Simulation summary

La5CO4 (Immm, no. 71)
functional: r²SCAN
resistivity–mean free path product along the worst axis: 19.4 ×10⁻¹⁶ Ω m²

Sc4Pt5In (P4/mmm, no. 123)
functional: r²SCAN
resistivity–mean free path product along the worst axis: 15.4 ×10⁻¹⁶ Ω m²

ScMgSn3 (Pbcm)
functional: r²SCAN
resistivity–mean free path product along the worst axis: 24.9 ×10⁻¹⁶ Ω m²

CaPt6B4 (P-3m1, no. 164)
functional: r²SCAN
resistivity–mean free path product along the worst axis: 18.9 ×10⁻¹⁶ Ω m²

Sc3ZrSb2 (P-4m2, no. 115)
functional: r²SCAN
resistivity–mean free path product along the worst axis: 50.5 ×10⁻¹⁶ Ω m²

YNi4 (C2/m, no. 12)
functional: r²SCAN
resistivity–mean free path product along the worst axis: 18.0 ×10⁻¹⁶ Ω m²
spin polarization of the current: 17 %

Nb3VRu (C2/m, no. 12)
functional: r²SCAN
resistivity–mean free path product along the worst axis: 15.6 ×10⁻¹⁶ Ω m²

CrPt9Al2 (P4/mmm, no. 123)
functional: r²SCAN
resistivity–mean free path product along the worst axis: 20.3 ×10⁻¹⁶ Ω m²